First-principles data

Q: What does r2SCAN+SOC give for conduction-band electrons in claudetite II (As2O3) (space group P21/c, No. 14)?
A: The Seebeck coefficient at 300 K (doping 1e+18 per cm³) is -576 μV/K, the Seebeck coefficient at 300 K (doping 1e+19 per cm³) is -379 μV/K, the Seebeck coefficient at 300 K (doping 1e+20 per cm³) is -195 μV/K and the Seebeck coefficient at 300 K (doping 1e+21 per cm³) is -72 μV/K.

Task: estimate the r2SCAN with HSE06 band edges result for a manganese-for-cadmium substitution in Cd2B2O5 (space group P-1, No. 2) (site 2i at 0.25 0.78 0.63, in the growth that favours it most).
Answer: formation energy with Fermi level at valence band top (charge +2) -3.29 eV and formation energy with Fermi level at valence band top (charge +1) -2.38 eV

Task: estimate the DFT-r2SCAN result for molybdenum silicide (Mo2Si) (space group I4/mcm, No. 140).
Answer: density 8.44 g/cm³, energy above competing phases 61 meV/atom, cohesive energy 5.62 eV/atom and states at Fermi level 0.72 per eV per atom

Task: estimate the r2SCAN+rVV10 result for UO2(OH)2 (space group Cmce, No. 64) (at 300 K).
Answer: cubic forces at classical thermal displacements percent of harmonic 17 and four phonon percent of heat carrying phonons scattering 8